Formula & Symmetry & Theory & Result \\
\hline
monoclinic Mo$_{3}$Ta$_{2}$W$_{2}$ & C2/m, No. 12 & PET-OMat-S (machine-learned potential) & unit cell volume (Z = 2) 231.0 Å³; volume per atom 16.50 Å³ \\
tetragonal HfLi$_{3}$Ti$_{2}$ & P4/mmm, No. 123 & PET-OMat-S (machine-learned potential) & unit cell volume 100.9 Å³; number of formula units Z 1 \\
orthorhombic silver tetraiodozincate (Ag$_{2}$ZnI$_{4}$) & Pmn2$_{1}$, No. 31 & r2SCAN & unit cell volume 512.5 Å³; number of atoms in the cell 14 \\
hexagonal B$_{4}$MgSc & P6/mmm, No. 191 & r2SCAN & unit cell volume (6 atoms) 58.86 Å³; volume per atom 9.810 Å³ \\
ScNbSe2Te2 & P-6m2 & PBE+D3(BJ) & unit cell volume 147.6 Å³; number of formula units Z 1 \\
2H-copper gallium oxide & P6$_{3}$/mmc, No. 194 & LDA & unit cell volume (Z = 2) 84.32 Å³; volume per atom 10.54 Å³ \\
Ga2O3 & R3m & PBEsol & unit cell volume (hexagonal axes, 15 atoms) 154.2 Å³ \\
trigonal FeS$_{6}$Sc$_{2}$Ta & P31m, No. 157 & r2SCAN+rVV10 & unit cell volume (Z = 1) 195.7 Å³ \\
monoclinic Ag$_{2}$GeHg$_{2}$O$_{5}$ & C2, No. 5 & r2SCAN+rVV10 & unit cell volume (Z = 2) 299.6 Å³ \\
cubic TaTiW$_{2}$ & Fm$\bar{3}$m, No. 225 & PET-MAD-S 1.6 (machine-learned potential) & unit cell volume (Z = 4) 264.0 Å³ \\
rhombohedral AcAlF$_{6}$ & R$\bar{3}$m, No. 166 & r2SCAN & unit cell volume (hexagonal axes) 293.5 Å³; number of atoms in the cell 24; volume per atom 12.23 Å³ \\
orthorhombic B$_{2}$LuRu & Pnma, No. 62 & r2SCAN & unit cell volume (Z = 4) 189.8 Å³ \\